Crystal	Symmetry	Functional	Remark	Result
S$_{4}$VW	R3m, rhombohedral	PBE+D3(BJ)	another spin order may be lower	magnetic moment per formula unit 0.69 μB
K2HfReO6	Fm-3m	r2SCAN+rVV10	-	total spin moment per formula unit 0.00 μB
Mg$_{2}$N$_{2}$Zn	P$\bar{4}$m2, tetragonal	DFT-r2SCAN	-	net moment 0.00 μB/formula unit
Ba$_{2}$C$_{3}$	C2/m, monoclinic	DFT-r2SCAN	-	net magnetic moment 0.00 μB per formula unit
F$_{6}$Ni$_{2}$Pd	P$\bar{3}$1m, trigonal	r2SCAN+U	-	magnetic moment 2.00 μB/formula unit
BCrNi	Cmcm, orthorhombic	DFT-r2SCAN	-	magnetic moment 0.00 μB per formula unit
LaNi$_{5}$Sb$_{3}$	Pmm2, orthorhombic	DFT-r2SCAN	-	total spin moment per formula unit 0.00 μB
Li$_{5}$Si$_{2}$Zn	I$\bar{4}$2d, tetragonal	DFT-r2SCAN	-	magnetic moment 0.00 μB per formula unit